Calculated properties

PET-OMat-S (machine-learned potential) run on Cr1 Mn1 Ta4 (P4/mmm) finished: unit-cell volume (6 atoms) = 95.21 Å³
r2SCAN+rVV10 run on P1 Sr2 (R-3m) finished: unit cell volume (hexagonal axes, 9 atoms) = 379.2 Å³
r2SCAN run on Tl3GeTe3 (P-1) finished: unit cell volume = 994.8 Å³, number of formula units Z = 4
LDA run on RhNiCuAl3 (Cmcm) finished: volume of the unit cell = 301.7 Å³, number of atoms in the cell = 24
PBEsol run on Hg3ZnTe4 (Amm2) finished: volume of the conventional unit cell = 524.3 Å³, number of formula units Z = 2
PBEsol run on Mg5 Ni1 Zn4 (P4/mmm) finished: volume of the conventional unit cell (10 atoms) = 163.3 Å³, volume per atom = 16.33 Å³
r2SCAN+rVV10 run on CaOsN2 (R-3m) finished: conventional cell volume (hexagonal axes, 12 atoms) = 137.4 Å³
r2SCAN run on Nb2 S1 Se2 (P2_1/m) finished: volume of the conventional unit cell (Z = 2) = 200.1 Å³
HSEsol run on K3 Sb2 Sm1 (Ibam) finished: cell volume V (Z = 4) = 1003 Å³, volume per atom = 41.81 Å³
PBE+D3 run on CuAs2O4 (P42/mbc) finished: cell volume V = 424.5 Å³, number of atoms in the cell = 28
OFR2 run on Ba2 O6 Sc1 Ti1 (Fm-3m) finished: unit-cell volume (40 atoms) = 537.5 Å³, volume per atom = 13.44 Å³
MACE-MPA-0 (machine-learned potential) run on As1 Nb1 (I4_1md) finished: cell volume V (8 atoms) = 139.6 Å³
r2SCAN run on Bi1 K2 S2 Se2 Y1 (P2/m) finished: unit cell volume = 226.3 Å³, number of atoms in the cell = 8
HSE06 run on Ca2 O4 Ti1 (I4/mmm) finished: unit-cell volume (Z = 2) = 173.2 Å³, volume per atom = 12.37 Å³
LDA run on Cd2 Pb2 Se5 Sn1 (R3m) finished: cell volume (hexagonal axes) = 740.9 Å³, number of formula units Z = 3
r2SCAN run on Hg1 Pb8 Se8 Te2 Zn1 (Amm2) finished: volume of the unit cell = 1182 Å³, number of formula units Z = 2, volume per atom = 29.56 Å³